First-principles data

compound	space group	method	energy above the ground-state hull [meV per atom]	energy of cohesion [eV/atom]	crystallographic density D$_{x}$ [g/cm3]
BeIn2Cl4	I-42m	r²SCAN+rVV10	0.0	3.40	3.85